DFT (LDA) run on Cu₄YMg [F4̄3m] (remark: doubtful: it includes the strain energy of another functional's geometry) finished: formation energy = -0.23 eV/atom
DFT (r2SCAN) run on SnTi₄C₂P [P6̄m2] finished: field gradient Vzz (Sn) = -30.7 ×10²¹ V/m², field gradient's asymmetry (Sn) = 0.00, field gradient Vzz (C) = 0.21 ×10²¹ V/m², field gradient's asymmetry (C) = 0.00, field gradient Vzz (P) = -2.83 ×10²¹ V/m², field gradient's asymmetry (P) = 0.00
r²SCAN+U run on NiCrF6 [R-3], at 600 K finished: lattice thermal conductivity (a) = 3.4 W/(m K), lattice thermal conductivity (b) = 3.4 W/(m K), lattice thermal conductivity (c) = 4.6 W/(m K)
DFT (r2SCAN) run on Zr3CoSi3 [C2/m] finished: log moment slope with log volume = 2.44, hydrostatic bulk modulus = 156 GPa